Task: estimate the r²SCAN result for HfZrZn₁₇ (#160).
Answer: average Bader charge of Hf 1.47 e, average Bader charge of Zr 1.45 e and average Bader charge of Zn -0.17 e

Q: What does HSE give for a 2D sheet of PbAt₂?
A: The EA is 3.68 eV.

Task: estimate the r2SCAN+rVV10 result for C6H16Cl6N4O4Re (P-1).
Answer: elastic constant C24 -6.4 GPa, elastic constant C25 -3.3 GPa, elastic constant C26 -2.4 GPa, elastic constant C34 -2.0 GPa, elastic constant C35 1.1 GPa and elastic constant C36 3.4 GPa

Q: What does r²SCAN give for SrZr(AsO₄)₂ (#12)?
A: The electron effective mass for density of states calculations is 1.7 m₀, the effective density of states in the conduction band at room temperature is 5.6e+19 cm^-3, the E_CB2 − E_CB1 is 0.84 eV, the hole effective mass is 4.9 m₀, the valence band DOS mass is 8.5 m₀ and the NV (300 K) is 6.2e+20 cm^-3.

Task: estimate the r²SCAN result for ScInGaAl (#47).
Answer: average volume per atom 18.8 Å^3/atom

Task: estimate the r²SCAN result for Zr₃O (#155).
Answer: average Bader charge of Zr 0.50 e and average Bader charge of O -1.50 e

Q: What does r²SCAN give for YTiRuO₆ (#33)?
A: The modulus of rigidity is 98 GPa and the Young's modulus is 250 GPa.

Q: What does r²SCAN give for SrLa₂MgRh (#123)?
A: The electric field gradient Vzz at Sr is -1.13 ×10²¹ V/m², the Sr-site field-gradient asymmetry parameter is 0.00, the magnitude of e²qQ/h at the Sr site is 8.31 MHz, the highest pure quadrupole resonance frequency of strontium is 1.38 MHz, the electric field gradient Vzz at La is -5.59 ×10²¹ V/m² and the La-site field-gradient asymmetry parameter is 0.53.